Computed values

- CaPtGeSi2 (space group I4mm, No. 107): r2SCAN total DOS at the Fermi energy calculated with SOC 0.25 per eV per atom